According to r²SCAN+rVV10, Nb(110) in contact with CeO2(111) (remark: this method failed its lab check) has a work of separation W_sep of 2.84 J m-2, an adhesion energy W_ad (capped at twice the metal's surface energy) of 2.84 J m-2 and an equilibrium wetting angle θ_eq of 82 deg. According to r²SCAN+rVV10, TiO2(110) (P42/mnm) with a ZrO2(100) (P42/nmc) overlayer has a work of separation W_sep of 1.36 J m-2, a shortest interatomic distance across the interface of 1.74 Å and an interface dipole barrier of -1.62 eV. According to r²SCAN+rVV10, Ia-3 Sc2O3(100) on R-3m BaSiF6(10-10) has a work of separation W_sep of 0.95 J m-2, a shortest interatomic distance across the interface of 2.14 Å and an interface dipole barrier of -0.58 eV. According to r²SCAN+rVV10, Ba4As2O(001) (I4/mmm) with a BN(100) (F-43m) overlayer has a work of separation W_sep of 1.29 J m-2, a shortest interatomic distance across the interface of 2.18 Å and an interface dipole barrier of 1.63 eV. At the r²SCAN+rVV10 level, Au(111) in contact with SrMoO3(110) shows a work of separation W_sep of 1.36 J m-2, an adhesion energy W_ad (capped at twice the metal's surface energy) of 1.36 J m-2, an equilibrium wetting angle θ_eq of 84 deg and an equilibrium interfacial distance d_0 of 2.18 Å. According to r²SCAN+rVV10, Pnna GeAsSe(001) on Ia-3 Sc2O3(100) has a work of separation W_sep of 0.78 J m-2, a shortest interatomic distance across the interface of 1.78 Å and an interface dipole barrier of 0.68 eV. According to r²SCAN+rVV10, ZnO(10-10) (P63mc) with an As2Te3(100) (C2/m) overlayer has a work of separation W_sep of 0.372 J m-2, a shortest interatomic distance across the interface of 2.74 Å and an interface dipole barrier of -0.653 eV. According to r²SCAN+rVV10, BAs(110) (F-43m) with a NbSi2(10-10) (P6222) overlayer (remark: this method failed a lab check: work of separation) has a work of separation W_sep of 2.52 J m-2. At the r²SCAN+rVV10 level, Cu(111) on NiGe(011) (MnP structure) shows a work of separation W_sep of 2.55 J m-2, an adhesion energy W_ad (capped at twice the metal's surface energy) of 2.55 J m-2, an equilibrium wetting angle θ_eq of 68 deg and an equilibrium interfacial distance d_0 of 1.74 Å. At the r²SCAN+rVV10 level, Fe3Si(100) (Fm-3m) with a HoHg(100) (Pm-3m) overlayer shows a work of separation W_sep of 3.31 J m-2, a shortest interatomic distance across the interface of 2.61 Å and a work function difference (HoHg minus Fe3Si) of -0.82 eV. At the r²SCAN+rVV10 level, CuGaSe2(110) (I-42d) with a CaZrO3(100) (Pnma) overlayer shows a work of separation W_sep of 1.11 J m-2, a shortest interatomic distance across the interface of 1.86 Å and an interface dipole barrier of -1.15 eV. At the r²SCAN+rVV10 level, MgO(100) (Fm-3m) with an AlInAs2(001) (P-4m2) [zincblende (100)] overlayer shows a work of separation W_sep of 0.658 J m-2, a shortest interatomic distance across the interface of 2.29 Å and an interface dipole barrier of 1.35 eV. At the r²SCAN+rVV10 level, P3121 BeF2(10-10) on P2/c ScNbO4(010) shows a work of separation W_sep of 1.55 J m-2, a shortest interatomic distance across the interface of 1.65 Å and an interface dipole barrier of 2.22 eV. According to r²SCAN+rVV10, SrCaSi(001) (Pnma) with a TiAl(101) (P4/mmm) overlayer (remark: this method failed a lab check: work of separation) has a work of separation W_sep of 1.68 J m-2. At the r²SCAN+rVV10 level, PbS(100) (Fm-3m) with a SrTiO3(100) (Pm-3m) overlayer shows a work of separation W_sep of 0.600 J m-2, a shortest interatomic distance across the interface of 2.61 Å and an interface dipole barrier of 0.347 eV. According to r²SCAN+rVV10, Cu2SiSe3(010) (Cc) with a MoO3(100) (Pnma) overlayer has a work of separation W_sep of 0.599 J m-2, a shortest interatomic distance across the interface of 1.67 Å and an interface dipole barrier of 1.46 eV. At the r²SCAN+rVV10 level, F-43m CdSe(110) on P42/mnm MgF2(110) shows a work of separation W_sep of 0.29 J m-2, a shortest interatomic distance across the interface of 2.43 Å and an interface dipole barrier of 0.00 eV. According to r²SCAN+rVV10, Zn2SnO4(001) (Imma) [spinel (100)] with a Na3AgO2(110) (Ibam) overlayer has a work of separation W_sep of 1.76 J m-2, a shortest interatomic distance across the interface of 1.99 Å and an interface dipole barrier of -2.55 eV. At the r²SCAN+rVV10 level, CdSe(110) (F-43m) with a NaH(100) (Fm-3m) overlayer shows a work of separation W_sep of 0.46 J m-2, a shortest interatomic distance across the interface of 1.83 Å and an interface dipole barrier of -2.13 eV. According to r²SCAN+rVV10, P63/mmc Sc2O2S(0001) on Fm-3m Be2C(111) has a work of separation W_sep of 0.531 J m-2, a shortest interatomic distance across the interface of 1.75 Å and an interface dipole barrier of -0.438 eV. According to r²SCAN+rVV10, Ag2ZnSnS4(001) (I-42m) with a MnPt(001) (P4/mmm) overlayer (remark: this method failed a lab check: work of separation) has a work of separation W_sep of 2.06 J m-2. According to r²SCAN+rVV10, Sn(100) in contact with β-gallia-structured Al2O3(100) (remark: this method failed a lab check: a work of adhesion's change between two substrates) has a work of separation W_sep of 0.350 J m-2 and an adhesion energy W_ad (capped at twice the metal's surface energy) of 0.354 J m-2. Experimentally, Sn on Al2O3 has a work of adhesion of 0.204 J/m² (liquid metal, at metal's melting point). At the r²SCAN+rVV10 level, TiSi2(001) (Cmcm) with a CrO2(100) (P42/mnm) overlayer shows a work of separation W_sep of 2.94 J m-2, a shortest interatomic distance across the interface of 1.69 Å and a work function difference (CrO2 minus TiSi2) of 2.03 eV. At the r²SCAN+rVV10 level, CdTe(100) (F-43m) with an AgScO2(01-12) (R-3m) overlayer shows a work of separation W_sep of 0.632 J m-2, a shortest interatomic distance across the interface of 2.26 Å and an interface dipole barrier of -0.587 eV. According to r²SCAN+rVV10, Cd(0001) in contact with B-terminated VB2(0001) has a work of separation W_sep of 1.57 J m-2, an adhesion energy W_ad (capped at twice the metal's surface energy) of 0.92 J m-2, an equilibrium wetting angle θ_eq of 0 deg and an equilibrium interfacial distance d_0 of 2.45 Å. At the r²SCAN+rVV10 level, Y2O3(110) (Ia-3) with an YMg(110) (Pm-3m) overlayer (remark: this method failed a lab check: work of separation) shows a work of separation W_sep of 1.92 J m-2. According to r²SCAN+rVV10, F-43m CuI(110) on I4/mcm SrS2(112) has a work of separation W_sep of 0.883 J m-2, a shortest interatomic distance across the interface of 2.23 Å and an interface dipole barrier of 1.07 eV. At the r²SCAN+rVV10 level, Pnma MoO3(100) on I-42d MgGeP2(110) shows a work of separation W_sep of 0.58 J m-2, a shortest interatomic distance across the interface of 1.87 Å and an interface dipole barrier of 1.81 eV. According to r²SCAN+rVV10, F-43m YNiBi(110) on F-43m SiC(110) has a work of separation W_sep of 2.59 J m-2, a shortest interatomic distance across the interface of 1.96 Å and an interface dipole barrier of -1.43 eV. At the r²SCAN+rVV10 level, Ti2AlN(0001) (P63/mmc) with an YGa2(10-11) (P6/mmm) overlayer shows a work of separation W_sep of 3.26 J m-2, a shortest interatomic distance across the interface of 2.56 Å and a work function difference (YGa2 minus Ti2AlN) of -0.720 eV. At the r²SCAN+rVV10 level, W(110) on TaN-ended Ta2N(10−11) (ε-Fe2N structure) shows a work of separation W_sep of 3.83 J m-2, an adhesion energy W_ad (capped at twice the metal's surface energy) of 3.83 J m-2, an equilibrium wetting angle θ_eq of 91 deg and an equilibrium interfacial distance d_0 of 1.59 Å. At the r²SCAN+rVV10 level, Rb2TeCl6(111) (Fm-3m) with a Rb2SnCl6(111) (Fm-3m) overlayer shows a work of separation W_sep of 0.310 J m-2, a shortest interatomic distance across the interface of 3.55 Å and an interface dipole barrier of -0.000392 eV.